Computed values

MACE-MPA-0+D3(BJ) (machine-learned potential) predicts that Sb$_2$S$_2$Se in R3m, rhombohedral has a cell volume V (hexagonal axes, 15 atoms) of 364.0 Å³.
PBE predicts that wurtzite CuCl has a unit cell volume of 79.90 Å³, a number of atoms in the cell of 4 and a volume per atom of 19.97 Å³.
r2SCAN gives Co$_3$PdGe$_4$ in Pm, monoclinic a volume of the conventional unit cell (Z = 1) of 109.3 Å³.
HSE06+D3 gives SbF$_3$ in R$\bar{3}$, rhombohedral a unit cell volume (hexagonal axes) of 411.1 Å³ and a number of atoms in the cell of 24.